Calculated properties

At the r²SCAN+rVV10 level, Hf3V3N (space group Fd-3m) shows a volume of the conventional unit cell of 1724 Å³, a number of atoms in the cell of 112 and a volume per atom of 15.39 Å³.
According to r²SCAN, ZrSnGe (space group P4/nmm) has a volume of the conventional unit cell of 128.6 Å³ and a number of atoms in the cell of 6.
According to r²SCAN, HfTa3Cr8 (space group P-4m2) has a volume of the conventional unit cell (Z = 1) of 166.5 Å³.
According to PBE, LuHfNbAl (space group Pmm2) has a volume of the conventional unit cell of 83.93 Å³ and a number of atoms in the cell of 4.
According to HSEsol+SOC, Ga2GeTe (space group I-42d) has a volume of the conventional unit cell (Z = 4) of 414.5 Å³ and a volume per atom of 25.91 Å³.
At the rev-vdW-DF2 level, Co3Si (space group Pm-3m) shows a volume of the conventional unit cell (4 atoms) of 41.32 Å³.
At the PBEsol level, PtNiGeSi (space group Pm) shows a volume of the conventional unit cell (Z = 2) of 112.6 Å³ and a volume per atom of 14.08 Å³.
According to revTPSS, Cr2(SO4)3 (space group R-3) has a volume of the conventional unit cell (hexagonal axes) of 1291 Å³ and a number of formula units Z of 6.
According to EAM (force field), CoAu6Al (space group P4/mmm) (remark: not the ground state) has a volume of the conventional unit cell (8 atoms) of 129.9 Å³ and a volume per atom of 16.23 Å³.
At the PBEsol level, InAlSb2 (space group P3m1) shows a volume of the conventional unit cell of 127.4 Å³ and a number of formula units Z of 1.
According to r²SCAN+rVV10, RbMnPS4 (space group I4/mcm) has a volume of the conventional unit cell (Z = 4) of 842.8 Å³.
At the PET-OMAD-S (machine-learned potential) level, Cd2Zn2PbGeO8 (space group Pmm2) shows a volume of the conventional unit cell of 176.5 Å³ and a number of formula units Z of 1.
According to r²SCAN, Ba3SrBi2RhIrO10 (space group C2) has a volume of the conventional unit cell (72 atoms) of 1149 Å³.
At the r²SCAN level, Cu2IO6 (space group P4_2/mnm) shows a volume of the conventional unit cell (Z = 2) of 188.6 Å³ and a volume per atom of 10.48 Å³.
At the SevenNet-l3i5 (machine-learned potential) level, LiFeS2 (space group C2/m) shows a volume of the conventional unit cell (Z = 2) of 114.3 Å³ and a volume per atom of 14.29 Å³.
At the LDA level, AlIn2Se2S2 (space group C2/m) shows a volume of the conventional unit cell of 295.1 Å³ and a number of formula units Z of 2.